Simulation summary

formula  space group  theory  remark  total magnetic moment [μB/formula unit]
CoCu3Ni  Cm  r²SCAN  another spin order may be lower  2.32
Ag2Br10Ca3K2  No. 12  r²SCAN  -  0.00